Computed values

AgNi4Sn (space group F-43m) by r2SCAN → heat of formation 0.11 eV/atom
GaCrV2O6 (space group R3) by r2SCAN+U shifted to the HSE06 gap → zero-frequency electronic refractive index 2.20, optical permittivity ε_opt 4.84, RI at 589 nm 2.30, long-wavelength Δn 0.035, birefringence Δn at 589 nm 0.048, direct absorption onset at α = 1 μm⁻¹ 2.66 eV
GaAlB2N4 (space group Cm), -0.8% biaxial strain in the (100) plane by PBEsol on HSE06 bands + SOC → mean mobility of electrons over crystal directions at 300 K 65.42 cm2/V·s, electron mobility at 300 K averaged over directions in the strained plane 81.34 cm2/V·s, electron drift mobility at 300 K, perpendicular to the strain plane 33.59 cm2/V·s, directionally averaged hole mobility at 300 K 74.98 cm2/V·s, average hole mobility in the strained plane at 300 K 97.11 cm2/V·s, mobility of holes along the normal to the strained plane at T = 300 K 30.74 cm2/V·s
ordered ScAs0.5Sb0.5 (space group P4/mmm), (110)-oriented surface, d_slab = 11.2 Å by r2SCAN → E_vac − E_F 4.41 eV